Task: estimate the rigid-ion Morse (force field) result for Cu2O (space group Fm-3m) (remark: without LO-TO splitting).
Answer: ω_max(Γ) 617 1/cm
Measurements on Cu2O (Pn-3m) find a highest zone-centre phonon of 79 meV (Γ4- (Γ15-) mode).

Q: What does PBEsol give for Nb2CSi (space group P63/mmc) (remark: without LO-TO splitting)?
A: The ω_max(Γ) is 620 1/cm.

Q: What does PBEsol give for antiperovskite Sc3InN (-3% uniaxial strain along [111]) (remark: without LO-TO splitting)?
A: The ω_max(Γ) is 507 1/cm.

Q: What does HSE06 give for Al2Te4O11 (space group Pc) (remark: without LO-TO splitting)?
A: The ω_max(Γ) is 858 1/cm.